1. GeS$_2$O$_6$ (space group P2$_1$/c, no. 14), aluminum-for-germanium substitution: r2SCAN with HSE06 band edges (remark: further charges may be stable) emission width at 300 K (electron capture at charge 0) 0.96 eV
2. CrWN2 (space group Amm2): r²SCAN electrons per atom (filled shells, Cr 3d) 4.6, band centre from the Fermi level (filled shells, Cr 3d) -2.35 eV, electrons per atom (filled shells, W 5d) 4.0, band centre from the Fermi level (filled shells, W 5d) -4.67 eV, electrons per atom (filled shells, N 2p) 4.2, band centre from the Fermi level (filled shells, N 2p) -5.52 eV
3. Ba$_4$Te$_2$SeS (space group P2/m, no. 10), conduction electrons: r2SCAN with spin–orbit coupling highest power factor over relaxation time (300 K) 10 ×10¹⁰ W/(m K² s), highest power factor over relaxation time (600 K) 29 ×10¹⁰ W/(m K² s), highest power factor over relaxation time (900 K) 53 ×10¹⁰ W/(m K² s)
4. SrCa2Ag2 (space group I4/mmm): r²SCAN plasma frequency 3.72 eV, rms Fermi velocity 5.23 ×10⁵ m/s, resistivity times mean free path 19.5 ×10⁻¹⁶ Ω m², lowest plasma frequency 3.51 eV, highest plasma frequency 4.11 eV, resistivity times mean free path along best axis 17.1 ×10⁻¹⁶ Ω m²